Calculated properties

With DFT-r2SCAN, we obtain for Li2Be4SiP2 (space group I4/mmm) a unit cell volume (18 atoms) of 231.3 Å³.

Calculations on HfTe2Se3 (space group Cmcm) with r2SCAN+rVV10 yield a unit cell volume of 703.4 Å³ and a number of formula units Z of 4.

Calculations on Si3Ge7 (space group R3m) with DFT-PBEsol yield a unit cell volume (hexagonal axes) of 656.7 Å³ and a number of formula units Z of 3.

Calculations on C9Si7 (space group P3m1) with SevenNet-l3i5 (machine-learned potential) yield a unit cell volume (16 atoms) of 160.8 Å³ and a volume per atom of 10.05 Å³.

With DFT-r2SCAN, we obtain for Zn5In2S8 (space group I-4m2) a unit cell volume of 648.0 Å³ and a number of atoms in the cell of 30.

Calculations on Cu2SiSe3 (space group Cc) with DFT-HSE06 yield a unit cell volume of 505.4 Å³ and a number of atoms in the cell of 24.

With SevenNet-l3i5 (machine-learned potential), we obtain for CoPdBiAs (space group Pmm2) a unit cell volume of 147.3 Å³ and a number of formula units Z of 2.

With r2SCAN+D3(BJ)-ATM, we obtain for RbScSe2 (space group R-3m) a unit cell volume (hexagonal axes) of 325.8 Å³, a number of atoms in the cell of 12 and a volume per atom of 27.15 Å³.

Calculations on PdNi2Al (space group P4/mmm) with MACE-MPA-0 (machine-learned potential) yield a unit cell volume (Z = 1) of 50.31 Å³ and a volume per atom of 12.58 Å³.

Calculations on Ti2V3C4 (space group C2/m) with DFT (LDA) yield a unit cell volume (18 atoms) of 176.6 Å³.

With MACE-MPA-0+D3(BJ) (machine-learned potential), we obtain for SnGe2S6 (space group C2/c) a unit cell volume of 862.9 Å³ and a number of formula units Z of 4.

With DFT-PBEsol, we obtain for InAl2N3 (space group Imm2) a unit cell volume (Z = 2) of 142.8 Å³ and a volume per atom of 11.90 Å³.

Calculations on CaSnN2 (space group I-42d) with DFT-r2SCAN yield a unit cell volume (Z = 4) of 252.5 Å³.

Calculations on Mg3Zn3Al4N8 (space group C2) with DFT-r2SCAN yield a unit cell volume of 401.5 Å³ and a number of formula units Z of 2.

With DFT-r2SCAN, we obtain for Rb2CaSnO4 (space group P2/m) a unit cell volume (Z = 1) of 127.7 Å³.

Calculations on Hf5In (space group P-62m) with optB86b-vdW yield a unit cell volume (6 atoms) of 130.0 Å³ and a volume per atom of 21.67 Å³.

Calculations on Ba7Sr16CdFe16N32 (space group P1) with DFT-r2SCAN yield a unit cell volume of 1356 Å³ and a number of formula units Z of 1.

With DFT-r2SCAN, we obtain for GeV4O8 (space group F-43m) a unit cell volume (52 atoms) of 558.5 Å³.

With DFT-HSE06, we obtain for CaRu2GeP (space group I4mm) a unit cell volume (Z = 2) of 168.0 Å³.

With DFT-r2SCAN, we obtain for CrRhPt2 (space group I-4m2) a unit cell volume of 115.2 Å³ and a number of atoms in the cell of 8.

With DFT-PBE, we obtain for Sr2SbCl (space group P4/mmm) a unit cell volume (Z = 1) of 141.6 Å³.

With r2SCAN+rVV10, we obtain for LaPtSn2 (space group Cmcm) a unit cell volume (16 atoms) of 400.6 Å³.

Calculations on CsCuS (space group P6_3/mmc) with DFT-r2SCAN yield a unit cell volume (Z = 2) of 152.6 Å³ and a volume per atom of 25.43 Å³.

Calculations on Al8P7As (space group R3m) with PET-OMAD-S (machine-learned potential) yield a unit cell volume (hexagonal axes) of 996.0 Å³ and a number of formula units Z of 3.

Calculations on Cs8K2Cu2O4TeS (space group I4/mmm) with DFT-HSE06 yield a unit cell volume of 1266 Å³ and a number of formula units Z of 2.

Calculations on LaMgPS (space group R-3m) with DFT-r2SCAN yield a unit cell volume (hexagonal axes, 24 atoms) of 590.1 Å³ and a volume per atom of 24.59 Å³.

Calculations on W3Se5Te (space group Cm) with r2SCAN+D3(BJ) yield a unit cell volume of 386.9 Å³, a number of atoms in the cell of 18 and a volume per atom of 21.50 Å³.

Calculations on α-CaF2 with WC yield a unit cell volume (Z = 4) of 158.9 Å³.

Calculations on C2Si3 (space group Cm) with HSE12s yield a unit cell volume of 231.9 Å³ and a number of atoms in the cell of 20.

Calculations on Gd3CuO6 (space group Ia-3) with r2SCAN+rVV10 yield a unit cell volume of 1130 Å³ and a number of atoms in the cell of 80.

With DFT-r2SCAN, we obtain for Nb2VMn3 (space group P6_3/mmc) a unit cell volume (12 atoms) of 174.7 Å³.

With GFN1-xTB (tight binding), we obtain for Ga5As4Sb (space group R3m) a unit cell volume (hexagonal axes, 30 atoms) of 751.9 Å³ and a volume per atom of 25.06 Å³.